Formula & Symmetry & Functional & Bulk modulus by the RPA [GPa] \\
\hline
Pt3HgCd2 & Cmcm & the RPA on the bulk modulus (on r2SCAN's orbitals) & 181 \\